Computed values

Ba4GeP4 (P-43n, No. 218) by DFT-HSE06 => electronic contribution to the dielectric constant 7.44, index of refraction (n) 2.73, birefringence magnitude 0.000, normal-incidence reflectance below the band gap 0.215, clamped-ion polarisability 45.7 Å³ per formula unit
Zr2PrF11 (Ibam, No. 72) by DFT-HSE06 => electronic contribution to the dielectric constant 2.23, index of refraction (n) 1.49, birefringence magnitude 0.031, normal-incidence reflectance below the band gap 0.039, clamped-ion polarisability 15.0 Å³ per formula unit
lithium closo-decaborate (P6422, No. 181) by DFT-HSE06 => electronic contribution to the dielectric constant 2.78, index of refraction (n) 1.67, birefringence magnitude 0.027, normal-incidence reflectance below the band gap 0.062, clamped-ion polarisability 18.6 Å³ per formula unit
Cu3NiO9P2 (P21/c, No. 14) by DFT-HSE06 => electronic contribution to the dielectric constant 3.52, index of refraction (n) 1.88, birefringence magnitude 0.075, normal-incidence reflectance below the band gap 0.093, clamped-ion polarisability 17.3 Å³ per formula unit
Cu8Fe2O21P4 (C2, No. 5) by r2SCAN+U and HSE06 => electronic contribution to the dielectric constant 3.59, ionic dielectric constant 8.04, index of refraction (n) 1.89, birefringence magnitude 0.035, normal-incidence reflectance below the band gap 0.096, clamped-ion polarisability 45.9 Å³ per formula unit
Fe5Si3O12 (Cc, No. 9) by DFT-HSE06 => electronic contribution to the dielectric constant 3.88, index of refraction (n) 1.97, birefringence magnitude 0.005, normal-incidence reflectance below the band gap 0.107, clamped-ion polarisability 23.7 Å³ per formula unit
NaGe3P3 (Pmc21, No. 26) by DFT-r2SCAN => electronic contribution to the dielectric constant 8.40, ionic dielectric constant 2.39, index of refraction (n) 2.90, birefringence magnitude 0.592, normal-incidence reflectance below the band gap 0.237, clamped-ion polarisability 27.1 Å³ per formula unit
Ru2CoSr6O12 (C2/m, No. 12) by r2SCAN+U and PBEsol+U => electronic contribution to the dielectric constant 6.88, ionic dielectric constant 14.0, index of refraction (n) 2.62, birefringence magnitude 0.402, normal-incidence reflectance below the band gap 0.201, clamped-ion polarisability 45.8 Å³ per formula unit